formula, space group, theory, states at the Fermi level per eV per atom of its element (Y 4d), states at the Fermi level per eV per atom of its element (Ta 5d), states at the Fermi level per eV per atom of its element (B 2p)
Y3TaB7, Cmcm, DFT (r2SCAN), 0.52, 0.51, 0.15